monoclinic Sc2SeS2 (C2/m, monoclinic), temperature: 300, bands: hse06, carriers: holes, doping: 19 by perturbation theory (r2SCAN) => electronic dielectric constant supplied to AMSET 7.8